3R-WS₂ was studied in r²SCAN+D3(BJ), where its unit-cell volume (hexagonal axes) equals 161.7 Å³ and its number of atoms in the cell equals 9.
Within r²SCAN, AlP (P4₂/mnm, no. 136) is found to have a unit cell volume (8 atoms) of 171.4 Å³.
GaBNP (Pmn21) was studied in r²SCAN, where its volume of the unit cell equals 93.70 Å³, its number of atoms in the cell equals 8 and its volume per atom equals 11.71 Å³.
RhCo₃ (R-3m, no. 166) was studied in MACE-MPA-0 (machine-learned potential), where its unit cell volume (hexagonal axes) equals 144.5 Å³ and its number of atoms in the cell equals 12.
SnO2 (C2/m) was studied in GGA-PBEsol, where its unit cell volume equals 231.7 Å³, its number of atoms in the cell equals 18 and its volume per atom equals 12.87 Å³.
InAl3N2P2 (P3m1) was studied in PET-OMat-S (machine-learned potential), where its unit cell volume equals 130.7 Å³ and its number of formula units Z equals 1.
Within MACE-MPA-0 (machine-learned potential), tetragonal SrC₂ (I4/mmm, no. 139) is found to have a cell volume V (Z = 2) of 113.5 Å³.
Within HSE, Pb₂CsCl₅ (Immm, no. 71) is found to have a cell volume of 510.6 Å³ and a number of atoms in the cell of 16.
Within r²SCAN, Mo3Co2Si3 (P63/mcm) is found to have a volume of the conventional unit cell (16 atoms) of 203.8 Å³ and a volume per atom of 12.74 Å³.
TiMg₂SiO₆ (R3, no. 146) was studied in GGA-PBE, where its unit cell volume (hexagonal axes, 30 atoms) equals 297.1 Å³.
Within PET-OMat-S (machine-learned potential), Be₄CdSSe₄ (I-4m2, no. 119) is found to have a cell volume of 376.2 Å³, a number of formula units Z of 2 and a volume per atom of 18.81 Å³.
Within GGA-PBEsol, tetragonal CsAuBr3 perovskite (I4/mmm) is found to have a conventional cell volume of 658.1 Å³, a number of atoms in the cell of 20 and a volume per atom of 32.90 Å³.
Within HSE, NaBrF₂ (P6₃/mmc, no. 194) is found to have a unit-cell volume (Z = 2) of 148.7 Å³.
Within SevenNet-l3i5 (machine-learned potential), Ga₂Ni₄Zr₃HfSb₂ (C2, no. 5) is found to have a unit cell volume of 447.1 Å³ and a number of atoms in the cell of 24.
Al₃Ga₅P₅As₃ (P3m1, no. 156) was studied in DFT-LDA, where its conventional cell volume (16 atoms) equals 331.3 Å³.
Pd₃ScCa₂ (P4/mmm, no. 123) was studied in r²SCAN+SOC, where its cell volume V equals 121.6 Å³ and its number of formula units Z equals 1.
Within r²SCAN, CrV₃Hf₂ (R-3m, no. 166) is found to have a unit cell volume (hexagonal axes) of 295.7 Å³ and a number of atoms in the cell of 18.
Within GGA-PBEsol, Al₂PAs (P-4m2, no. 115) is found to have a unit-cell volume (4 atoms) of 86.60 Å³ and a volume per atom of 21.65 Å³.
Within r²SCAN, ZrAg₂Rb₂Se₄ (C222, no. 21) is found to have a cell volume V (18 atoms) of 548.1 Å³.
Ca₂Ba₃Si₂N₆ (C2/c, no. 15) was studied in r²SCAN, where its cell volume equals 894.9 Å³, its number of atoms in the cell equals 52 and its volume per atom equals 17.21 Å³.
Within r²SCAN+rVV10, PtNiS₂ (P1, no. 1) is found to have a unit-cell volume of 251.4 Å³ and a number of formula units Z of 4.
InSr₃ (Fm-3m, no. 225) was studied in GGA-PBE, where its cell volume equals 649.5 Å³, its number of atoms in the cell equals 16 and its volume per atom equals 40.59 Å³.
C9H12N2O5 (P21) was studied in r²SCAN+rVV10, where its unit cell volume (56 atoms) equals 483.3 Å³ and its volume per atom equals 8.630 Å³.
Within GGA-PBEsol, CaB₂O₄(I) is found to have a volume of the unit cell (28 atoms) of 306.0 Å³.
Within GGA-PBEsol, La2CoHfO6 (P4/mmm) is found to have a unit-cell volume (Z = 1) of 124.2 Å³.
Cd₄SSe₂Te (Amm2, no. 38) was studied in vdW-DF-cx, where its unit cell volume equals 459.6 Å³ and its number of formula units Z equals 2.
Within r²SCAN+rVV10, CuIn3Sb2Te2 (Cmm2) is found to have a cell volume V (Z = 2) of 517.6 Å³.
Within GGA-PBE, FeAg₃ (Fm-3m, no. 225) is found to have a cell volume (Z = 4) of 266.9 Å³.
Within HSE, GaAlBaO₄ (P1, no. 1) is found to have a unit cell volume of 216.2 Å³, a number of formula units Z of 2 and a volume per atom of 15.44 Å³.
Ag7Ge (Fm-3m) was studied in GGA-PBEsol, where its cell volume V (32 atoms) equals 533.8 Å³ and its volume per atom equals 16.68 Å³.
Within optB88-vdW, hexagonal LaBr3 (P63/m) is found to have a volume of the unit cell (8 atoms) of 249.2 Å³.
hcp Ru (P6₃/mmc, no. 194) was studied in GGA-PBEsol, where its cell volume V equals 26.63 Å³ and its number of atoms in the cell equals 2.